According to SCAN, the sodium tantalum vanadium sulfide Na2TaVS4 [No. 174] (remark: doubtful: it includes the strain energy of another functional's geometry) has a ΔE relative to the P-6m2 configuration of -3.465 meV per atom.